r2SCAN+U predicts that O₂Ti-OI (Pbca, #61) has a total magnetic moment of 0.00 μB/formula unit. r²SCAN gives rhombohedral lithium copper magnesium nitride (LiCuMg₂N₂) (R3m, #160) a magnetic moment of 0.00 μB/formula unit. PBE gives SnSi3Te6 (R-3m) a magnetic moment of 0.00 μB per formula unit. HSE06 gives chalcopyrite As₂MgSi a magnetic moment per formula unit of 0.00 μB. r²SCAN gives MgPtCdGa (P-3m1) a total spin moment of 0.00 μB per formula unit. r²SCAN predicts that Cs2PbTa2O7 (R-3m) has a magnetic moment of 0.00 μB/formula unit. PBEsol gives trigonal lithium copper fluoride (LiCu₂F₆) (P321, #150) (remark: another spin order may be lower) a magnetic moment per formula unit of 0.98 μB. r2SCAN+rVV10 gives trigonal IKO₆Pd (P312, #149) a net magnetic moment of 0.00 μB/formula unit. PBE predicts that orthorhombic intermetallic Ca₃Pd₂Ni₂Bi₈ (Pbam, #55) has a magnetic moment per formula unit of 0.00 μB. r2SCAN+rVV10 gives orthorhombic As₃Cu₃La₄Sb₅ (Pmm2, #25) a magnetic moment per formula unit of 0.00 μB. r²SCAN gives tetragonal intermetallic Zr₃Fe₂Cu (P4/mmm, #123) a net magnetic moment per formula unit of 0.00 μB. PBEsol predicts that monoclinic intermetallic Rh₃Ni₃Cu (Cm, #8) (remark: another spin order may be lower) has a magnetic moment of 2.83 μB/formula unit. AM05+U+SOC gives cubic barium zirconium manganese oxide (Ba₂ZrMnO₆) (Fm-3m, #225) (remark: not the ground state) a total magnetic moment of 3.00 μB/formula unit. r2SCAN+rVV10 predicts that indium nitride (InN) has a net moment per formula unit of 0.00 μB. r2SCAN+U predicts that monoclinic strontium yttrium iron oxide (SrY₃Fe₄O₁₂) (Pm, #6) has a net magnetic moment of 0.00 μB/formula unit. r²SCAN predicts that Tm5CuSi2 (Cmcm) (remark: 4f moments left out) has a total magnetic moment of 0.00 μB per formula unit.